| formula | space group | method | average imaginary part of the interband relative permittivity (800–2500 nm) |
|---|---|---|---|
| Ni3Pt2 | I4/mmm | r2SCAN | 46 |
| Al3Ga2Ba5Ge | P-6m2 | r2SCAN | 21 |